Calculated properties

crystal	space group	theory	result
KLiSnSe₂	C2/m, #12	r2SCAN+rVV10	electron mass within layers 0.25 m_e; electron density of states mass 0.32 m_e; effective density of conduction states at 300 K 4.6e+18 per cm³; distance to the next conduction band 0.67 eV; hole mass 1.4 m_e; hole mass within layers 2.2 m_e
C₂₆H₃₆N₄O₈Zn	P-1, #2	r2SCAN+rVV10	electron mass within layers 18 m_e; electron density of states mass 10 m_e; effective density of conduction states at 300 K 8.5e+20 per cm³; distance to the next conduction band 0.28 eV; hole mass 3.3 m_e; hole mass within layers 2.5 m_e
VClF	C2/m, #12	r2SCAN+U+rVV10	electron mass within layers 2.5 m_e; electron density of states mass 9.9 m_e; effective density of conduction states at 300 K 7.8e+20 per cm³; distance to the next conduction band of its spin 0.28 eV; hole mass 13 m_e; hole mass within layers 11 m_e
La₂OSBr₂	Pmc2₁, #26	r2SCAN+rVV10	electron mass within layers 0.76 m_e; electron density of states mass 1.3 m_e; effective density of conduction states at 300 K 3.9e+19 per cm³; distance to the next conduction band 0.69 eV; hole mass 3.6 m_e; hole mass within layers 4.5 m_e
Fe₃Te₂Se	Cmm2, #35	r2SCAN+rVV10	electron mass within layers 2.7 m_e; electron density of states mass 5.8 m_e; effective density of conduction states at 300 K 3.5e+20 per cm³; distance to the next conduction band of its spin 0.00 eV; hole mass 1.3 m_e; hole mass within layers 0.88 m_e
GaSeCl	Pnnm, #58	r2SCAN+rVV10	electron mass within layers 0.27 m_e; electron density of states mass 0.34 m_e; effective density of conduction states at 300 K 4.9e+18 per cm³; distance to the next conduction band 0.37 eV; hole mass 2.3 m_e; hole mass within layers 3.6 m_e
AcSbBr₆	C2/m, #12	r2SCAN+rVV10	electron mass within layers 0.30 m_e; electron density of states mass 2.7 m_e; effective density of conduction states at 300 K 1.1e+20 per cm³; distance to the next conduction band 0.24 eV; hole mass 0.85 m_e; hole mass within layers 0.62 m_e
CoMn₂O₆	Cmce, #64	r2SCAN+U+rVV10	electron mass within layers 1.4 m_e; electron density of states mass 1.4 m_e; effective density of conduction states at 300 K 4.3e+19 per cm³; distance to the next conduction band of its spin 0.00 eV; distance to the conduction bottom of the other spin 0.19 eV; hole mass 2.4 m_e
HgVBr₂	P2/c, #13	r2SCAN+U+rVV10	electron mass within layers 0.27 m_e; electron density of states mass 0.99 m_e; effective density of conduction states at 300 K 2.5e+19 per cm³; distance to the next conduction band of its spin 0.00 eV; hole mass 0.87 m_e; hole mass within layers 0.61 m_e
vanadium tetrafluoride	P2₁/c, #14	r2SCAN+U+rVV10	electron mass within layers 21 m_e; electron density of states mass 23 m_e; effective density of conduction states at 300 K 2.8e+21 per cm³; distance to the next conduction band of its spin 0.00 eV; hole mass 11 m_e; hole mass within layers 7.2 m_e
LiPd(IO₃)₄	P-1, #2	r2SCAN+rVV10	electron mass within layers 3.4 m_e; electron density of states mass 4.0 m_e; effective density of conduction states at 300 K 2e+20 per cm³; distance to the next conduction band of its spin 0.10 eV; hole mass 34 m_e; hole mass within layers 26 m_e
RbNpH2Cl8	P-1	r2SCAN+rVV10	electron mass within layers 18 m_e; electron density of states mass 11 m_e; effective density of conduction states at 300 K 9.4e+20 per cm³; distance to the next conduction band of its spin 0.03 eV; hole density of states mass 16 m_e; effective density of valence states at 300 K 1.6e+21 per cm³